Formula, Symmetry, Method, ΔH_f [eV/atom], lab value
TbBiNb₂O₈, P2, r2SCAN, -2.9, -
Cs3MgH5, I4/mcm, r2SCAN+rVV10, -0.3, -
Hf2SiGeO8, Cmmm, r2SCAN, -2.9, -
CaGe₂Cl₄, P3̄m1, HSEsol, -1.4, -
wurtzite mercury sulfide, -, PBEsol, -0.2, "HgS (P3121): formation enthalpy = -58.2 kJ/mol (298 K, red form)"
Li₃Mn₂SnAs, P4mm, r2SCAN, -0.5, -
LaI, P63/mmc, MACE-MPA-0 (machine-learned potential), -1.2, -
ordered InSiTe₁.₅Se₁.₅, R3, rev-vdW-DF2, -0.3, -